Computed values

Mg$_{2}$MoCo$_{5}$B$_{2}$ (P4/mbm) / r2SCAN / energy above hull: 125 meV/atom / cohesive energy: 4.56 eV/atom / states at Fermi level: 0.35 per eV per atom / unenhanced Sommerfeld coefficient: 8.4 mJ/(mol K²) / density: 6.97 g/cm³
Mg8Rh2Bi3 (Cmmm) / r2SCAN / energy above hull: 139 meV/atom / cohesive energy: 2.65 eV/atom / states at Fermi level: 0.30 per eV per atom / unenhanced Sommerfeld coefficient: 9.1 mJ/(mol K²) / density: 5.70 g/cm³ / formation energy with spin-orbit coupling: -0.221 eV/atom
Rh$_{3}$NiGa$_{2}$ (P4/mmm) / PBEsol+DMFT / electronic heat capacity coefficient γ: 37.122 mJ/(mol K²)
IrPt (R-3m) / PET-OMAD-S (machine-learned potential) / lowest optical phonon at the zone centre (negative if imaginary): 113.3 cm⁻¹ / mean linear thermal expansion coefficient at 300 K: 5.276 10⁻⁶/K / thermal expansion coefficient across the c axis at 300 K: 4.464 10⁻⁶/K / thermal expansion coefficient along the c axis at 300 K: 6.901 10⁻⁶/K / mean Grüneisen parameter at 300 K: 1.689 / heat capacity at constant pressure at 300 K: 48.50 J/(mol K)
Cr3Si-type trimolybdenum silicide (Mo3Si) / PBEsol+DMFT / electronic heat capacity coefficient γ: 4.808 mJ/(mol K²)
MgBeSe$_{2}$ (I-42d) / r2SCAN / vibrational entropy (50 K): 10.0 J/(mol K) / vibrational entropy (100 K): 33.2 J/(mol K) / vibrational entropy (200 K): 75.6 J/(mol K) / vibrational entropy (298 K): 108.0 J/(mol K) / vibrational entropy (600 K): 172.4 J/(mol K) / vibrational entropy (1000 K): 222.4 J/(mol K)
RbPdH3 (P63/mmc) / r2SCAN / energy above hull: 36 meV/atom / cohesive energy: 2.61 eV/atom / states at Fermi level: 0.09 per eV per atom / unenhanced Sommerfeld coefficient: 1.05 mJ/(mol K²) / density: 3.99 g/cm³
HgGaSbTe (R3m) / r²SCAN+rVV10, harmonic / ratio of the lowest phonon gap's upper edge to its lower (1 if there is no gap) by r2SCAN: 1.04 / zero-point energy by r2SCAN: 21.2 meV per atom / vibrational entropy at 298 K by r2SCAN: 185.2 J/(mol K)